When LaRh₂Si₂N (I4/mmm) is calculated with linear response in PBEsol, the total EPC strength is 0.52.

When potassium platinum phosphide (KPtP) (P2₁3) is calculated with DFT (r2SCAN), the r2SCAN electron-phonon resistivity at 300 K in the lowest-resistivity direction is 37.35 μΩ-cm, the resistivity ratio of the least conductive to the most conductive direction at the r2SCAN level is 1, the electrical resistivity due to phonon scattering at 77 K, calculated with Ziman's formula and the r2SCAN functional is 5.02 μΩ-cm, the temperature coefficient of the phonon-limited resistivity at 300 K is 0.39 % per K, the Drude relaxation time at 300 K (r2SCAN) is 18.2 fs and the intraband plasma energy at the r2SCAN level is 2.68 eV.

We ran DD-r²SCANH on LiAlS2 (I-42d) and found that its calculated band gap is 5.5 eV.

We ran r²SCAN+rVV10 on Cs₂TeSe₄ (Cmcm) and found that its volumetric mass density is 4.82 g/cm³, its energy relative to the most stable decomposition products is -14 meV per atom and its cohesive energy E_c is 2.90 eV per atom.